DFT results

crystal & space group & theory & convex hull distance ΔE_hull [meV atom⁻¹] & cohesive energy Ec [eV per atom] & density of states at the Fermi level [per eV per atom] & Sommerfeld constant without mass enhancement [mJ/(mol K²)] & density ρ [g/cm³] & energy of formation including the spin-orbit interaction [eV per atom] \\
\hline
MgPtGa3 & I4mm & r²SCAN & 70 & 3.62 & 0.31 & 3.65 & 8.06 & -0.429 \\